rVV10 gives a 2D sheet of rhombohedral H₃OBr (R3m) (1L) a cleavage energy of 0.2 J/m2.

r2SCAN+D3(BJ) gives a sheet of Lu2PbCl2 (R-3m) (1 layer) a cleavage energy of 0.2 J/m2.

r2SCAN+D3(BJ) predicts that a 2D sheet of rhombohedral nickel phosphorus triselenide (NiPSe₃) (R3̄) (2L) (remark: not the ground state) has a cleavage energy of 0.3 J/m2.

r2SCAN+D3(BJ) gives a 2D sheet of monoclinic Sb₆Se₂Te₇ (Cm) (2L) a cleavage energy of 0.3 J/m2.

SevenNet-0+D3(BJ) (machine-learned potential) gives a 2D sheet of monoclinic WMo₄S₅Se₅ (Cm) (2L) a cleavage energy of 0.5 J/m2.

HSE06+D3 predicts that a 2D sheet of monoclinic LiScI₄ (C2/m) (1L) has a cleavage energy of 0.1 J/m2.

rVV10 gives a 2D sheet of monoclinic ZrSn₃S₇Se (Pm) (1L) a cleavage energy of 0.3 J/m2.

rVV10 predicts that a 2D sheet of monoclinic Pt₃TiTeSe₇ (Cm) (1L) has a cleavage energy of 0.5 J/m2.

r2SCAN+rVV10 predicts that a sheet of Ca2MnI6 (P-31m) (1 layer) has a cleavage energy of 0.2 J/m2.

PET-OMAD-S+D3(BJ) (machine-learned potential) gives a 2D sheet of trigonal Mg₂Ga₂S₅ (P3̄m1) (2L) a cleavage energy of 0.4 J/m2.

rVV10 gives a sheet of AsP (P3m1) (1 layer) a cleavage energy of 0.4 J/m2.

r2SCAN+rVV10 predicts that a 2D sheet of rhombohedral PbSnSe₂ (R3m) (2L) has a cleavage energy of 1.1 J/m2.

rev-vdW-DF2 gives a 2D sheet of monoclinic magnesium tungstate (MgWO₄) (C2/c) (2L) a cleavage energy of 0.3 J/m2.

r2SCAN+D3(BJ)-ATM predicts that a 2D sheet of monoclinic USbAsO₆ (Cm) (2L) has a cleavage energy of 0.5 J/m2.

r2SCAN+D3(BJ) gives a 2D sheet of rhombohedral strontium iodide (SrI₂) (R3̄m) (1L) a cleavage energy of 0.1 J/m2.

r2SCAN+D3(BJ)-ATM predicts that a 2D sheet of rhombohedral Zr₃TaS₈ (R3̄m) (3L) has a cleavage energy of 0.3 J/m2.